Computed values

| Formula | Symmetry | Functional | Result |
|---|---|---|---|
| BiCdCsBr6 | P-31c, #163 | HSE06 hybrid DFT | unit cell volume 763.5 Å³; number of atoms in the cell 18; volume per atom 42.42 Å³ |
| MoVSi2 | Pmm2, #25 | r²SCAN+rVV10 | unit cell volume 55.10 Å³; number of formula units Z 1 |
| TiSiS4 | P-4m2, #115 | PET-MAD-S 1.6+D3(BJ) (machine-learned potential) | unit cell volume (6 atoms) 133.8 Å³; volume per atom 22.30 Å³ |
| Mg2SbI | I-42d, #122 | r²SCAN+rVV10 | unit cell volume 568.6 Å³; number of formula units Z 4; volume per atom 35.54 Å³ |
| CoFe4V5 | P4/mmm, #123 | r2SCAN meta-GGA | unit cell volume 124.1 Å³; number of atoms in the cell 10 |
| CrSc2K3Se6 | C2/m, #12 | r²SCAN+rVV10 | unit cell volume (Z = 2) 596.4 Å³ |
| Rh3Ca2Sb | R-3m, #166 | r²SCAN-L | unit cell volume (hexagonal axes, Z = 3) 347.1 Å³ |
| LiYSrSe3 | Cmcm, #63 | PET-MAD-S 1.6 (machine-learned potential) | unit cell volume 603.9 Å³; number of formula units Z 4; volume per atom 25.16 Å³ |
| MnBaBr5 | C2/c, #15 | r²SCAN+U+rVV10 | unit cell volume 824.0 Å³; number of formula units Z 4 |
| Bi2SnSe2Te2 | Imm2, #44 | PET-MAD-S 1.6 (machine-learned potential) | unit cell volume (14 atoms) 460.8 Å³ |
| ZnIrLa | P-6m2, #187 | HSE06 hybrid DFT | unit cell volume (Z = 1) 65.97 Å³ |
| C12H16N6NiO2S2 | P-1, #2 | r²SCAN+rVV10 | unit cell volume (39 atoms) 400.5 Å³; volume per atom 10.27 Å³ |
| In2CuNaSe4 | Ama2, #40 | DFT (PBEsol) | unit cell volume (Z = 4) 862.6 Å³; volume per atom 26.96 Å³ |
| ordered Mg0.4Cd0.4Hg0.2Se | Imm2, #44 | r²SCAN+SOC | unit cell volume (20 atoms) 556.7 Å³ |
| YNbO4 | C2/m | HSE06 hybrid DFT | unit cell volume 363.0 Å³; number of formula units Z 4; volume per atom 15.12 Å³ |
| La3Te5 | P63/mcm, #193 | r²SCAN+rVV10 | unit cell volume 522.9 Å³; number of formula units Z 2 |
| Bi4Pt3Nd3 | R3m, #160 | r2SCAN meta-GGA | unit cell volume (hexagonal axes, 30 atoms) 840.3 Å³; volume per atom 28.01 Å³ |
| GaRhCoZr | F-43m, #216 | r2SCAN meta-GGA | unit cell volume 238.1 Å³; number of atoms in the cell 16; volume per atom 14.88 Å³ |
| MoHf7 | P4/mmm, #123 | DFT (PBEsol) | unit cell volume (Z = 1) 162.5 Å³ |
| ThU8O18 | P-1 | r²SCAN+U | unit cell volume 373.7 Å³; number of atoms in the cell 27 |
| SnCuCoSc | F-43m, #216 | LAK | unit cell volume (Z = 4) 256.1 Å³; volume per atom 16.01 Å³ |
| PrOs2P2 | P3221 | r2SCAN meta-GGA | unit cell volume (Z = 3) 272.1 Å³; volume per atom 18.14 Å³ |
| RuNi2AgAl4 | P4/mmm | DFT (PBEsol) | unit cell volume (Z = 1) 104.8 Å³ |
| Li2SiWO6 | P4/m | r2SCAN meta-GGA | unit cell volume 94.37 Å³; number of atoms in the cell 10 |
| TiLi2K2Se4 | C222, #21 | HSE06 hybrid DFT | unit cell volume (Z = 2) 494.9 Å³ |
| Ni5Pt2Ru2 | C2/m, #12 | DFT (PBEsol) | unit cell volume 220.0 Å³; number of formula units Z 2 |
| Cu3SrSi2 | P6/mmm, #191 | vdW-DF2 | unit cell volume 109.1 Å³; number of formula units Z 1 |
| ordered In1.5Al0.5S3 | Cm, #8 | HSE06+D3 | unit cell volume (20 atoms) 455.6 Å³ |
| Ir2Nd2BaH12Te | C2/m, #12 | r2SCAN meta-GGA | unit cell volume (36 atoms) 459.0 Å³ |
| Ir6SiGe | I-42m | WC | unit cell volume 223.5 Å³; number of atoms in the cell 16; volume per atom 13.97 Å³ |
| RhAs4 | C2/m, #12 | r²SCAN+rVV10 | unit cell volume (Z = 32) 3286 Å³; volume per atom 20.54 Å³ |
| NaLiSrSiO4 | I-4 | OFR2 | unit cell volume (16 atoms) 189.6 Å³ |